DFT results

## WN(10-10) on LaVO₄(011)
r2SCAN+rVV10 results
remark: this method failed a lab check: work of separation
work of separation (WoS): 0.67 J m-2